First-principles data

Formula & Space group & Case & Functional & Result \\
\hline
CoCuNi$_{4}$Al$_{8}$ & P2/m, monoclinic & - & MACE-MPA-0 (machine-learned potential) & polycrystalline shear modulus in the Voigt-Reuss-Hill approximation 78.68 GPa; E$_{Hill}$ 199.0 GPa; polycrystalline Poisson's ratio ν (Hill average) 0.265; longitudinal sound speed in the polycrystalline material 6.939 km/s; polycrystalline transverse sound velocity 3.926 km/s; Debye temperature (elastic) 548.4 K \\
LiHfRhGe & F$\bar{4}$3m, cubic & - & MACE-MPA-0 (machine-learned potential) & polycrystalline shear modulus in the Voigt-Reuss-Hill approximation 67.41 GPa; E$_{Hill}$ 179.8 GPa; C$_{11}$ 222.3 GPa; C$_{12}$ 159.5 GPa; C$_{44}$ 111.7 GPa; polycrystalline Poisson's ratio ν (Hill average) 0.334 \\
chalcopyrite AgInS$_{2}$ & - & - & PBEsol & polycrystalline shear modulus in the Voigt-Reuss-Hill approximation 16.28 GPa; E$_{Hill}$ 44.97 GPa; C$_{11}$ 75.54 GPa; C$_{12}$ 57.24 GPa; C$_{13}$ 56.81 GPa; C$_{33}$ 75.18 GPa \\
Nb$_{8}$CuNi$_{3}$In$_{12}$ & R$\bar{3}$m, rhombohedral & - & PET-OMat-S (machine-learned potential) & polycrystalline shear modulus in the Voigt-Reuss-Hill approximation 61.97 GPa; E$_{Hill}$ 159.1 GPa; C$_{11}$ 183.2 GPa; C$_{12}$ 65.83 GPa; C$_{13}$ 97.57 GPa; C$_{33}$ 236.2 GPa \\
SnBr2 & P-3m1 & on the lattice of GeBr2 & BEEF-vdW & polycrystalline shear modulus in the Voigt-Reuss-Hill approximation 7.41 GPa; E$_{Hill}$ 20.00 GPa; C$_{11}$ 39.19 GPa; C$_{12}$ 17.54 GPa; C$_{13}$ 15.44 GPa \\
La3Al2 & Immm & - & PET-OMat-S (machine-learned potential) & polycrystalline shear modulus in the Voigt-Reuss-Hill approximation 19.71 GPa; E$_{Hill}$ 50.70 GPa; polycrystalline Poisson's ratio ν (Hill average) 0.286; longitudinal sound speed in the polycrystalline material 3.516 km/s; polycrystalline transverse sound velocity 1.924 km/s; Debye temperature (elastic) 207.0 K \\
stannite Cu$_{2}$CdGeS$_{4}$ & - & - & PET-OMat-S+D3(BJ) (machine-learned potential) & polycrystalline shear modulus in the Voigt-Reuss-Hill approximation 25.88 GPa; E$_{Hill}$ 69.98 GPa; C$_{11}$ 103.3 GPa; C$_{12}$ 73.63 GPa; C$_{13}$ 67.67 GPa; C$_{33}$ 89.35 GPa \\
ScIr$_{2}$Ga$_{4}$ & R$\bar{3}$m, rhombohedral & - & MACE-MPA-0 (machine-learned potential) & polycrystalline shear modulus in the Voigt-Reuss-Hill approximation 34.89 GPa; E$_{Hill}$ 95.89 GPa; C$_{11}$ 194.5 GPa; C$_{12}$ 120.2 GPa; C$_{13}$ 74.63 GPa; C$_{33}$ 216.4 GPa \\
V2Co5Ni & I4/mmm & - & SevenNet-l3i5 (machine-learned potential) & polycrystalline shear modulus in the Voigt-Reuss-Hill approximation 87.53 GPa; E$_{Hill}$ 233.2 GPa; highest Γ-point phonon frequency of the simulation cell 318.0 1/cm; energy relative to the composition-weighted average of VCo$_{3}$ and VNi$_{3}$ in their Pm$\bar{3}$m forms -0.506 meV/atom; polycrystalline Poisson's ratio ν (Hill average) 0.332; longitudinal sound speed in the polycrystalline material 6.336 km/s \\
SrMgSb & I4/mmm, tetragonal & - & PET-MAD-S 1.6 (machine-learned potential) & polycrystalline shear modulus in the Voigt-Reuss-Hill approximation 25.96 GPa; E$_{Hill}$ 63.31 GPa; C$_{11}$ 65.76 GPa; C$_{12}$ 34.78 GPa; C$_{13}$ 14.74 GPa; C$_{33}$ 78.84 GPa \\
HfZr3Mo4N4 & I4mm & - & MACE-MPA-0 (machine-learned potential) & polycrystalline shear modulus in the Voigt-Reuss-Hill approximation 120.6 GPa; E$_{Hill}$ 315.6 GPa; C$_{11}$ 485.6 GPa; C$_{12}$ 165.5 GPa; C$_{13}$ 177.0 GPa; C$_{33}$ 457.2 GPa \\
FrCsAgTlCl$_{6}$ & F$\bar{4}$3m, cubic & - & PBEsol & polycrystalline shear modulus in the Voigt-Reuss-Hill approximation 11.49 GPa; E$_{Hill}$ 30.89 GPa; C$_{11}$ 49.26 GPa; C$_{12}$ 24.94 GPa; C$_{44}$ 11.06 GPa; polycrystalline Poisson's ratio ν (Hill average) 0.344 \\